Calculated properties

| Crystal | Method | Remark | Phonon heat capacity Cv(500 K) in the harmonic approximation [kJ/(kg K)] | Phonon heat capacity Cv(600 K) in the harmonic approximation [kJ/(kg K)] |
|---|---|---|---|---|
| amorphous Zn48Mg30In12Ga10 oxide | r2SCAN+rVV10 | a learned potential made the glass | 0.618 | 0.636 |